Formula	Space group	System	Functional	Remark	Result
CoIn3	P4_2/mnm, tetragonal	-	r²SCAN with spin–orbit coupling	The undoped crystal's own electrons and holes change the coefficient by 10 μV/K or more up to 10²¹ per cm³ at 300 K, up to 10²¹ at 600 K and up to 10²¹ at 900 K, and the second set's often at heavier doping and lower temperature too. Those values, of which some even have their sign reversed, hang on the overlap, and on giving electrons and holes the same relaxation time	thermoelectric power of the undoped crystal at 300 K with density-of-states scattering -19 uV/K; thermoelectric power of the undoped crystal at 600 K with density-of-states scattering -29 uV/K; thermoelectric power of the undoped crystal at 900 K with density-of-states scattering -35 uV/K
Ni10ZnP3	P-3m1, trigonal	-	DFT-r2SCAN	-	shear elastic modulus 65.8 GPa; E 179 GPa; negative ratio of transverse to axial strain 0.36; calculated density 8.06 g/cm³; incompressibility K 210 GPa; universal elastic anisotropy (AU) 0.08
Pb4SnS5	R-3m, rhombohedral	-	DFT-PBEsol	without LO-TO splitting	highest-frequency Γ mode without LO–TO splitting 234 cm-1
Bi2MgCoO6	P2_1/c, monoclinic	-	r²SCAN+U	-	ħω_p 1.33 eV; RMS Fermi velocity 1.53 ×10⁵ m/s; ρλ 45.2 ×10⁻¹⁶ Ω m²; smallest intraband plasma frequency 1.09 eV; maximum Drude plasma frequency 1.65 eV; ρλ along the most favorable axis 31.3 ×10⁻¹⁶ Ω m²
Sc4Co2CuZn	R-3m, rhombohedral	-	DFT-r2SCAN	-	elastic stiffness constant C11 162 GPa; elastic stiffness constant C12 58.5 GPa; elastic stiffness constant C13 50.2 GPa; elastic stiffness constant C33 171 GPa; elastic stiffness constant C44 44.6 GPa; elastic stiffness constant C14 -11.1 GPa
ZrAgB	R3m, rhombohedral	-	DFT-r2SCAN	-	ε2^inter(3 eV) 9.0; ε2^inter(5 eV) 6.7
ordered CrTe0.5Se0.5	P-6m2, hexagonal	-	DFT-r2SCAN	-	shear elastic modulus 19 GPa; E 53 GPa
Zn2TaN3	Cmc2_1, orthorhombic	Zn on the N site, Wyckoff position 4a at (0, 0.35, 0.86), chemical potentials set by the host's decomposition phases	r²SCAN with HSE06 band edges	further charges may be stable	formation energy at the VBM for charge state -3 15.15 eV
WMo2O6	Pbcn	-	r²SCAN+U	without scattering by spins	BTE-calculated LTC along the a axis at 300 K using r2SCAN+U 19.33 W/m·K; b-axis lattice thermal conductivity κl at T = 300 K from Boltzmann transport theory at the r²SCAN+U level 14.02 W/m·K; lattice thermal conductivity along the c axis at 300 K (BTE, r2SCAN+U) 20.68 W/m·K; largest principal value of the r2SCAN+U BTE lattice thermal conductivity tensor at 300 K 20.68 W/m·K; average κL at 300 K without isotope scattering (r2SCAN+U, phonon BTE) 18.49 W/m·K
Tl3In2Br6	C2/m	-	r²SCAN+rVV10	-	ε2^inter(0.5 eV) 0.00; ε2^inter(0.75 eV) 0.00; ε2^inter(1 eV) 0.00; ε2^inter(1.25 eV) 0.00; ε2^inter(1.5 eV) 0.02; ε2^inter(2 eV) 2.3
KNa2P3O9	P-1	K on Na's site, site 2i at 0.29 0.22 0.49, in the growth that favours it most	r²SCAN with HSE06 band edges	-	defect formation enthalpy with the Fermi energy at midgap 0.32 eV
costibite CoSbS	Pmn21	-	HSE06 with spin–orbit coupling	-	intrinsic Seebeck coefficient at 300 K 332 uV/K; intrinsic Seebeck coefficient at 600 K 188 uV/K; intrinsic Seebeck coefficient at 900 K 124 uV/K